Compound  Symmetry  Case  Method  Result
Ca3Sb  #129  -  PET-OMat, harmonic, on a structure that the potential relaxed and DFT didn't  lowest optical phonon at Γ (negative if imaginary) by a learned potential 6 cm⁻¹; highest phonon at Γ without the LO shift by a learned potential 222 cm⁻¹; lowest phonon among the waves that double the cell (negative if imaginary) by a learned potential -60 cm⁻¹; most imaginary phonon (negative, or 0 if there is none) by a learned potential -60 cm⁻¹; top of the phonon spectrum by a learned potential 239 cm⁻¹
Ir5CaSi3  #62  -  PET-MAD, harmonic, on a structure that the potential relaxed and DFT didn't  lowest optical phonon at Γ (negative if imaginary) by a learned potential 48 cm⁻¹; highest phonon at Γ without the LO shift by a learned potential 481 cm⁻¹; lowest phonon among the waves that double the cell (negative if imaginary) by a learned potential 31 cm⁻¹; most imaginary phonon (negative, or 0 if there is none) by a learned potential 0 cm⁻¹; top of the phonon spectrum by a learned potential 481 cm⁻¹; mean phonon frequency by a learned potential 215 cm⁻¹
In3Ag8La  #141  element: La  a learned potential, harmonic, on a structure that the potential relaxed and DFT didn't  lowest optical phonon at Γ (negative if imaginary) by a learned potential 26 cm⁻¹; highest phonon at Γ without the LO shift by a learned potential 181 cm⁻¹; lowest phonon among the waves that double the cell (negative if imaginary) by a learned potential -7 cm⁻¹; top of the phonon spectrum by a learned potential 188 cm⁻¹